First-principles data

When DyCu2BS4 in P3121 is calculated with r²SCAN, the unit-cell volume (24 atoms) is 404.6 Å³.

When F6HfTa in Fm-3m, no. 225 is calculated with LDA (remark: doubtful: a missing or small moment may come from starting with too little spin, or none), the unit cell volume is 536.1 Å³, the number of formula units Z is 4 and the volume per atom is 16.75 Å³.

When As3CoCsO9 in P1, no. 1 is calculated with PBE+U, the unit cell volume is 464.2 Å³ and the number of atoms in the cell is 28.

When FeMn2Ni in P4/mmm, no. 123 is calculated with MACE-MPA-0 (machine-learned potential), the cell volume (4 atoms) is 45.44 Å³.

We ran rev-vdW-DF2 on PtS2 in P63mc, no. 186 and found that its volume of the unit cell (6 atoms) is 115.4 Å³.

We ran r²SCAN on HfIn5Rh6 in Cmmm, no. 65 and found that its unit cell volume is 396.7 Å³ and its number of atoms in the cell is 24.

We ran GGA-PBEsol on AgSe2Tm in P-421m, no. 113 and found that its volume of the conventional unit cell is 185.9 Å³, its number of atoms in the cell is 8 and its volume per atom is 23.24 Å³.

When ordered Ge0.8Si0.2 in C2/m, no. 12 is calculated with GGA-PBEsol, the conventional cell volume (20 atoms) is 443.5 Å³.

When Ti6AlBi in Amm2 is calculated with r²SCAN, the conventional cell volume (16 atoms) is 284.5 Å³.

We ran LDA on Cu7Ni in C2/m, no. 12 and found that its unit cell volume (Z = 2) is 171.2 Å³.

When Cu2Sn7Sr3 in Cmmm, no. 65 is calculated with r²SCAN, the conventional cell volume is 637.4 Å³, the number of atoms in the cell is 24 and the volume per atom is 26.56 Å³.

We ran HSE on Al5As2P2Sb in R3m, no. 160 and found that its cell volume (hexagonal axes, 30 atoms) is 692.8 Å³.

When Rb3Tm2SbTe6 in C2/m is calculated with r2SCAN+rVV10, the volume of the unit cell (24 atoms) is 869.3 Å³.

We ran GGA-PBEsol on AsHf3Se3 in P63/m, no. 176 and found that its unit cell volume (14 atoms) is 336.4 Å³.

We ran GGA-PBEsol on CoTiO3 in R-3 and found that its unit cell volume (hexagonal axes) is 298.8 Å³ and its number of formula units Z is 6.

We ran vdW-DF2 on BiCsLi4RbSb in Pmm2, no. 25 and found that its unit-cell volume (Z = 1) is 266.7 Å³.